| Compound | Symmetry | Method | Result |
|---|---|---|---|
| La3Ag3Sb4 | I-43d | r2SCAN+rVV10 | unit-cell volume (Z = 4) 1053 Å³ |
| WCu | P4/nmm | GGA-PBEsol | unit-cell volume (4 atoms) 55.46 Å³ |
| Sn3Sb4 | P-43m | r2SCAN+rVV10 | unit-cell volume 239.5 Å³; number of formula units Z 1; volume per atom 34.22 Å³ |
| CdGe3Se2Te2 | R3m | r²SCAN | unit-cell volume (hexagonal axes) 618.0 Å³; number of formula units Z 3 |
| BeMn3Te4 | Cm | GGA-PBEsol | unit-cell volume (16 atoms) 430.9 Å³; volume per atom 26.93 Å³ |
| SrZrN2 | R-3m | r²SCAN | unit-cell volume (hexagonal axes, 12 atoms) 174.8 Å³ |
| Li5CuTe3 | C2/c | r²SCAN | unit-cell volume (Z = 4) 789.8 Å³ |
| LaRhNiSnSb | P4/nmm | GGA-PBEsol | unit-cell volume 201.2 Å³; number of formula units Z 2 |
| Mg2Pb2P3As | C2 | HSE06 | unit-cell volume 431.3 Å³; number of atoms in the cell 16; volume per atom 26.95 Å³ |
| Tb2Ir2Hg | C2/c | GGA-PBEsol | unit-cell volume (Z = 4) 417.2 Å³ |
| Ba2S3 | I41md | r2SCAN+rVV10 | unit-cell volume 569.4 Å³; number of formula units Z 4 |
| GeSiC2 | P-6m2 | HSE06+D3(BJ) | unit-cell volume 56.12 Å³; number of formula units Z 1 |
| Sr3PtBO2N | P4/nmm | r2SCAN+rVV10 | unit-cell volume (Z = 2) 256.2 Å³ |
| Nb2AuAl | I4/mmm | HSE06 | unit-cell volume (8 atoms) 133.2 Å³ |
| Ga5N3P2 | R3m | GGA-PBEsol | unit-cell volume (hexagonal axes) 437.0 Å³; number of atoms in the cell 30 |
| Ti2Se | P4/nmm | vdW-DF3-opt1 | unit-cell volume 104.6 Å³; number of formula units Z 2; volume per atom 17.43 Å³ |